Simulation summary

Q: What does r²SCAN+rVV10 give for Y4SnSe2S in Imma?
A: The hull distance is 47 meV/atom, the E_coh per atom is 5.49 eV atom⁻¹, the electronic DOS g(EF) is 0.31 per eV per atom, the γ_bare is 5.92 mJ/(mol K²), the crystal density is 5.59 g cm⁻³ and the formation enthalpy with spin-orbit coupling is -1.821 eV atom⁻¹.

Q: What does r²SCAN give for CuAgZn2 in I-4m2?
A: The hull distance is 64 meV/atom, the E_coh per atom is 2.46 eV atom⁻¹, the electronic DOS g(EF) is 0.22 per eV per atom, the γ_bare is 2.12 mJ/(mol K²) and the crystal density is 8.93 g cm⁻³.

Task: estimate the r²SCAN result for Cu2O3 (copper sesquioxide) in Ia-3.
Answer: hull distance 92 meV/atom, E_coh per atom 3.80 eV atom⁻¹, electronic DOS g(EF) 0.47 per eV per atom, γ_bare 5.50 mJ/(mol K²) and crystal density 5.96 g cm⁻³

Task: estimate the r²SCAN result for SrRhCu2 in R3m.
Answer: hull distance 44 meV/atom, E_coh per atom 3.89 eV atom⁻¹, electronic DOS g(EF) 0.46 per eV per atom, γ_bare 4.36 mJ/(mol K²) and crystal density 6.50 g cm⁻³

Q: What does r²SCAN give for Ru3Rh in Pmmn?
A: The hull distance is 13 meV/atom, the E_coh per atom is 6.08 eV atom⁻¹, the electronic DOS g(EF) is 0.88 per eV per atom, the γ_bare is 8.32 mJ/(mol K²) and the crystal density is 12.46 g cm⁻³.

Q: What does r²SCAN give for ordered Nb3W0.5Mo0.5 in Amm2?
A: The hull distance is 19 meV/atom, the E_coh per atom is 6.56 eV atom⁻¹, the electronic DOS g(EF) is 1.03 per eV per atom, the γ_bare is 9.72 mJ/(mol K²), the crystal density is 10.02 g cm⁻³ and the formation enthalpy with spin-orbit coupling is -0.030 eV atom⁻¹.

Q: What does r²SCAN+rVV10 give for Sn4Bi2P in R-3m?
A: The hull distance is 89 meV/atom, the E_coh per atom is 3.14 eV atom⁻¹, the electronic DOS g(EF) is 0.36 per eV per atom, the γ_bare is 5.88 mJ/(mol K²), the crystal density is 7.77 g cm⁻³ and the formation enthalpy with spin-orbit coupling is 0.077 eV atom⁻¹.

Q: What does r²SCAN give for ScIn2F6 in P-1?
A: The hull distance is 57 meV/atom, the E_coh per atom is 4.65 eV atom⁻¹, the electronic DOS g(EF) is 0.06 per eV per atom, the γ_bare is 1.17 mJ/(mol K²) and the crystal density is 4.61 g cm⁻³.

Q: What does r²SCAN give for V2Ir2Pd in P4/mbm?
A: The hull distance is 100 meV/atom, the E_coh per atom is 5.95 eV atom⁻¹, the electronic DOS g(EF) is 0.76 per eV per atom, the γ_bare is 9.00 mJ/(mol K²), the crystal density is 13.59 g cm⁻³ and the formation enthalpy with spin-orbit coupling is -0.412 eV atom⁻¹.

Q: What does r²SCAN give for Co6Be5Si in Cmmm?
A: The hull distance is 1 meV/atom, the E_coh per atom is 4.64 eV atom⁻¹, the electronic DOS g(EF) is 0.49 per eV per atom, the γ_bare is 13.9 mJ/(mol K²) and the crystal density is 6.73 g cm⁻³.

Q: What does r²SCAN give for YCu4Zn in F-43m?
A: The hull distance is 14 meV/atom, the E_coh per atom is 3.76 eV atom⁻¹, the electronic DOS g(EF) is 0.43 per eV per atom, the γ_bare is 6.06 mJ/(mol K²) and the crystal density is 7.79 g cm⁻³.

Q: What does r²SCAN give for ScNbCo2 in P4/mmm?
A: The hull distance is 0.0 meV/atom, the E_coh per atom is 5.21 eV atom⁻¹, the electronic DOS g(EF) is 0.53 per eV per atom, the γ_bare is 4.96 mJ/(mol K²) and the crystal density is 7.01 g cm⁻³.

Q: What does r²SCAN give for SrCuGa3 in Cmcm?
A: The hull distance is 5 meV/atom, the E_coh per atom is 3.27 eV atom⁻¹, the electronic DOS g(EF) is 0.34 per eV per atom, the γ_bare is 4.00 mJ/(mol K²) and the crystal density is 6.10 g cm⁻³.

Task: estimate the r²SCAN result for ScHfZr2As4 in P2/m.
Answer: hull distance 41 meV/atom, E_coh per atom 5.47 eV atom⁻¹, electronic DOS g(EF) 0.43 per eV per atom, γ_bare 8.08 mJ/(mol K²), crystal density 7.27 g cm⁻³ and formation enthalpy with spin-orbit coupling -1.318 eV atom⁻¹

Q: What does r²SCAN give for CaLa2Sn2 in P4/mbm?
A: The hull distance is 1 meV/atom, the E_coh per atom is 4.17 eV atom⁻¹, the electronic DOS g(EF) is 0.41 per eV per atom, the γ_bare is 4.80 mJ/(mol K²), the crystal density is 5.63 g cm⁻³ and the formation enthalpy with spin-orbit coupling is -0.883 eV atom⁻¹.

Task: estimate the r²SCAN result for MgIn3Ga4 in C2/m.
Answer: hull distance 105 meV/atom, E_coh per atom 2.49 eV atom⁻¹, electronic DOS g(EF) 0.40 per eV per atom, γ_bare 7.60 mJ/(mol K²) and crystal density 6.10 g cm⁻³